DFT results

r²SCAN+rVV10 predicts that La4SiSI2 (space group P2/m, No. 10) has a volume of the conventional unit cell of 250.1 Å³ and a number of formula units Z of 1.
PBEsol predicts that Pb2NbSnO6 (space group P4/mmm, No. 123) has a volume of the conventional unit cell of 135.4 Å³ and a number of atoms in the cell of 10.
PBE+U predicts that Sr3SnTi2O9 (space group P4/mmm, No. 123) has a volume of the conventional unit cell (15 atoms) of 195.0 Å³.
r²SCAN+rVV10 predicts that In3GaP4 (space group P-43m, No. 215) has a volume of the conventional unit cell of 192.4 Å³ and a number of formula units Z of 1.